Computed values

## Ag2BaS2 [I4/mmm, no. 139]
r2SCAN+rVV10 results
unit-cell volume: 223.1 Å³
number of formula units Z: 2
volume per atom: 22.31 Å³

## In5Ga3As5Sb3 [R3m, no. 160]
CHGNet 0.3.0+D3(BJ) (machine-learned potential) results
remark: doubtful: it relaxed to a cell whose proportions differ from the given one's by over 8%
unit cell volume (hexagonal axes): 1338 Å³
number of formula units Z: 3